Calculated properties

Calculations on tetragonal ordered Cd0.2Zn0.8Se [#119] with an independent-particle absorption spectrum (r2SCAN, shifted to HSE06's gap) yield a calculated absorption onset relative to the band gap of 0.05 eV. With an independent-particle absorption spectrum (r2SCAN, shifted to HSE06's gap), we obtain for CdGeP2 chalcopyrite a calculated absorption onset relative to the band gap of 0.21 eV.